Calculated properties

- intermetallic TaRhAl (Pnma): r²SCAN magnetic moment 0.00 μB/formula unit
- YAgMgCl6 (P312): r²SCAN+rVV10 magnetic moment 0.00 μB/formula unit
- CrAt3 (P6_3/mcm): r²SCAN+rVV10 magnetic moment 0.00 μB/formula unit
- niobium nickel silicide NbNiSi2 (P4/nmm): optB86b-vdW magnetic moment 0.21 μB/formula unit
- rubidium gallium fluoride Rb2GaF7 (P4/mmm): HSE06 magnetic moment 0.00 μB/formula unit
- strontium gallium selenide SrGa4Se7 (Pmn2_1): HSE06 magnetic moment 0.00 μB/formula unit
- LuBiO2Cl2 (Pmma): r²SCAN+rVV10 magnetic moment 0.00 μB/formula unit
- rhombohedral BaBiO3 (R-3): r²SCAN magnetic moment 0.00 μB/formula unit